Within HSE06, Na3SbS4 (No. 217) is found to have an optical permittivity ε_opt of 4.25, a RI of 2.06, a n_max − n_min of 0.000, a reflectance in the transparent region below the gap of 0.120 and an α_e of 22.9 Å³ per formula unit. Se-site I (ISe) in InGeSe (No. 166) was studied in DD-RSH-CAM, where its (0/+) donor level above the valence band equals 0.93 eV and its (0/+) donor level below the conduction band equals 0.01 eV. Within r²SCAN, CaY2Ir2 (No. 127) is found to have a R at λ = 450 nm of 50 %, a R at λ = 550 nm of 48 %, a R at λ = 633 nm of 55 % and a R at λ = 650 nm of 56 %. Within Stillinger-Weber (force field), CdHgZn5Se7 (No. 160) is found to have a C44 of 22.02 GPa, a Voigt-Reuss-Hill Poisson ratio ν_VRH of 0.309, a polycrystalline longitudinal sound velocity of 4.090 km/s, a polycrystalline shear wave velocity of 2.151 km/s and an elastic-constant Debye temperature T_D of 247.8 K. Ni5Ga (No. 65) was studied in r²SCAN, where its interband part of Im ε(ω) at a photon energy of 0.5 eV equals 89, its interband part of Im ε(ω) at a photon energy of 0.75 eV equals 69, its interband part of Im ε(ω) at a photon energy of 1 eV equals 52, its interband part of Im ε(ω) at a photon energy of 1.25 eV equals 39, its interband part of Im ε(ω) at a photon energy of 1.5 eV equals 30 and its interband part of Im ε(ω) at a photon energy of 2 eV equals 21. Within r²SCAN, Ca2AsPO7 (No. 8) is found to have a n_c of 1.648, a refractive index for light polarized along the b axis of 1.656 and a refractive index for light polarized at θ = 79° from z and φ = 0° from x of 1.685. Within r²SCAN, a 2D sheet of Bi4Sb2S2Te7 is found to have a unit-cell edge length a of 4.273 Å, a b of 22.31 Å and a thickness between the outermost atoms of 7.484 Å. Within r²SCAN, YPtZn2Al (No. 44) is found to have a minimum platinum–aluminum bond distance d_min of 2.50 Å, a minimum platinum–zinc bond distance d_min of 2.51 Å, a nearest-neighbour spacing d(Zn–Zn) of 2.52 Å and a minimum yttrium–platinum bond distance d_min of 3.08 Å. Ag2VO2(PO4) (No. 12) was studied in r²SCAN + SOC (remark: The holes are so heavy that they may hop rather than move in bands, which the calculation assumes), where its equilibrium electron-hole pair density of the undoped crystal at 900 K equals 9.5e+15 per cm³. Within HSE06, a vacant O site (VO) in amorphous O-Sr-Ti (20 at.% Sr and 20 at.% Ti, balance O) (remark: this method failed its lab check; a learned potential made the glass) is found to have a CTL standard deviation across sites, (+2/+1), relative to E_VBM of 0.22 eV. SrCaZnSi3 (No. 69) was studied in r²SCAN, where its mean ε2 over 800–2500 nm (interband only, no Drude term) equals 15. β-GeSe2 (No. 14) was studied in r²SCAN and r²SCAN+rVV10, where its static dielectric constant equals 7.7.